Simulation summary

r2SCAN+rVV10 predicts that triclinic CoS₆F₂ (P-1) has a mean-field critical temperature of 28 K, a Curie-Weiss temperature θ_CW of -28 K, a spin-wave bandwidth of 4.9 meV and a maximum magnon velocity of 2.7 km s⁻¹.
r²SCAN predicts that orthorhombic FeTaGe (Pnma) has a mean-field critical temperature of 1170 K, a Curie-Weiss temperature θ_CW of 678 K and a spin-wave bandwidth of 456 meV.